DFT results

Formula  Space group  Theory  Result
CNTi2  Pmm2, #25  r2SCAN  unit cell volume 41.03 Å³; number of formula units Z 1
Tl4MnI6  Im-3m  r²SCAN+U+rVV10  unit cell volume (Z = 2) 941.8 Å³
MnO6RhSm2  P2_1/c, #14  r²SCAN+U  unit-cell volume (Z = 2) 235.0 Å³; volume per atom 11.75 Å³
Na2ZnGe2Se6  I4/mcm  vdW-DF-cx  cell volume 1117 Å³; number of atoms in the cell 44; volume per atom 25.38 Å³
PbRhSc  Pnma, #62  PBEsol  unit-cell volume (Z = 4) 235.7 Å³; volume per atom 19.65 Å³
MgPbSnTe3  P3m1  r2SCAN  volume of the conventional unit cell 187.7 Å³; number of atoms in the cell 6
AgAl5NiRh  P3m1, #156  mBEEF  volume of the unit cell 119.7 Å³; number of atoms in the cell 8; volume per atom 14.97 Å³
ClI2Y  C2/m, #12  LDA  unit-cell volume 592.5 Å³; number of atoms in the cell 16; volume per atom 37.03 Å³
Ni2B (dinickel boride)  I4/mcm, #140  PBEsol  volume of the unit cell (Z = 4) 101.9 Å³
As4Si3  P-43m, #215  r2SCAN  unit cell volume (Z = 1) 151.2 Å³
HfMnB4  Cmmm  r2SCAN  conventional cell volume 210.2 Å³; number of atoms in the cell 24
AsGaIn2P2  Imm2, #44  PBEsol  unit cell volume (Z = 2) 292.8 Å³
HfN2 (hafnium dinitride)  Pa-3, #205  r2SCAN  volume of the conventional unit cell (Z = 4) 133.7 Å³
S3Se5SnW3  P3m1, #156  rev-vdW-DF2  conventional cell volume (12 atoms) 248.1 Å³
SrCaMg2Si2  Pmc21  r2SCAN  unit cell volume (12 atoms) 288.4 Å³; volume per atom 24.03 Å³
Al2As3B4N3  Amm2, #38  r²SCAN+D3(BJ)  unit cell volume (24 atoms) 347.0 Å³